PtRhF6 (space group P-1), at 600 kelvin
functional: DFT (r2SCAN)
cubic anharmonicity of the forces at classical thermal amplitudes as a percentage of the harmonic term: 26
four-phonon percentage of the total scattering rate of heat-carrying phonons: 17
percentage contribution of tunneling to thermal conductivity: 9

YBiTe3 (space group R3m)
functional: r²SCAN+rVV10
net magnetization: 0.00 Bohr magnetons per atom

Ba3(BO3)As (space group P63/mmc), B vacancy
functional: r²SCAN with HSE06 band edges
remark: further charges may be stable
emission FWHM at 300 K for electron capture in charge state -2: 0.42 eV

FeRh6Al (space group C2/m)
functional: DFT (r2SCAN)
C46: 4.1 GPa

tetragonal LaOF, substitutional N on the O site
functional: hybrid DFT (HSE06)
trap level Et − Ev (−1/0): 2.19 eV
trap depth Ec − Et (−1/0): 4.18 eV

YAgS2 (space group P3m1)
functional: DFT (r2SCAN)
density: 4.63 g cm⁻³
energy above the convex hull of competing phases: 9 meV per atom
cohesive energy of the solid: 4.78 eV atom⁻¹

Pb3(IO3)2Cl4 (space group C2/c)
functional: DFT (r2SCAN)
B/G ratio: 2.06
vl: 2.79 km s⁻¹
S-wave velocity VS: 1.51 km s⁻¹
mean sound velocity vm: 1.69 km s⁻¹
θD: 184 K
κph,min: 0.43 W m⁻¹ K⁻¹

Sc4GeTe2Se (space group P2/m)
functional: DFT (r2SCAN)
C44: 59.1 GPa
C55: 57.9 GPa
C66: 49.0 GPa
C15: -15.7 GPa
C25: 16.4 GPa
C35: 0.0 GPa

CsTmS2 (space group P6_3/mmc)
functional: r²SCAN and r²SCAN+rVV10
ωLO,max: 298 cm-1

Nb3Te2Br4 (space group P-1)
functional: r²SCAN+D4
computed energy band gap: 0.12 eV

ZnMnSiO5 (space group P-1)
functional: r²SCAN+U
C24: 19.1 GPa
C25: 9.8 GPa
C26: -42.2 GPa
C34: -8.1 GPa
C35: -17.2 GPa
C36: -7.4 GPa

Li4Pu3AsS8 (space group R-3m)
functional: r²SCAN shifted to the HSE06 gap
static refractive index n(0): 2.63
optical permittivity ε_opt: 6.90
real refractive index (589 nm): 2.96
Δn(λ → ∞): 0.298
birefringence at 589 nm: 0.510
absorption threshold for vertical transitions at α = 1 μm⁻¹: 2.25 eV

CaAl2F8 (space group C2/c)
functional: DFT (r2SCAN)
C44: 34.0 GPa
C55: 36.7 GPa
C66: 27.4 GPa
C15: -40.4 GPa
C25: -10.6 GPa
C35: -31.8 GPa

NaSi (space group C2/c)
functional: DFT (r2SCAN)
Fröhlich coupling constant α for holes: 1.55
h⁺ polaron binding energy: 35 meV
effective longitudinal optical phonon frequency: 22 meV

AgAuAl (space group P-6m2)
functional: DFT (r2SCAN)
Bader partial charge averaged over Ag sites: -0.07 e
Bader partial charge averaged over Au sites: -1.29 e
Bader partial charge averaged over Al sites: 1.36 e

MnPd4Pt (space group P2/m)
functional: DFT (r2SCAN)
Drude plasma energy ħΩ_p: 4.16 eV
vF,rms: 2.85 ×10⁵ m/s
bulk resistivity × electron mean free path: 10.0 ×10⁻¹⁶ Ω m²
minimum plasma frequency: 3.52 eV
highest plasma frequency ωp in any direction: 4.45 eV
ρ × λ (best axis): 8.51 ×10⁻¹⁶ Ω m²